Computed values

compound, functional, remark, result
Al₀.₅₄La₀.₄₆O₁.₂₁N₀.₂ glass, r²SCAN+rVV10, a learned potential made the glass; this method failed its lab check; its conductivities tend to be low, κAF at 100 K 0.378 W/(m·K); κAF at 150 K 0.532 W/(m·K); κAF at 200 K 0.643 W/(m·K); κAF at 250 K 0.721 W/(m·K); κAF at 400 K 0.846 W/(m·K); κAF at 500 K 0.884 W/(m·K)
"B₂O₃–TiO₂–Al₂O₃ glass (40.8 mol% B₂O₃, 40 mol% TiO₂, 19.2 mol% Al₂O₃)", r²SCAN+rVV10, a learned potential made the glass; this method failed its lab check; its conductivities tend to be low, κAF at 600 K 1.04 W/(m·K)
C₅₃H₉Si₃₈ glass (2.538 g/cm3), r²SCAN+rVV10, a learned potential made the glass; this method failed its lab check; its conductivities tend to be low, κAF at 100 K 0.488 W/(m·K); κAF at 150 K 0.765 W/(m·K); κAF at 200 K 0.961 W/(m·K); κAF at 250 K 1.10 W/(m·K); κAF at 400 K 1.30 W/(m·K); κAF at 500 K 1.37 W/(m·K)